Calculated properties

DFT-HSE06 predicts that Zn3MoN4 in Pmn21, no. 31 has a minimum vertical separation between the two lowest conduction bands near the CBM (HSE06, up to 5 eV) of 0.01 eV.

DFT-HSE06 predicts that pseudowollastonite-type BaGeO3 in C2/c, no. 15 (carriers: electrons) has a minimum vertical separation between the two lowest conduction bands near the CBM (HSE06, up to 5 eV) of 1.24 eV.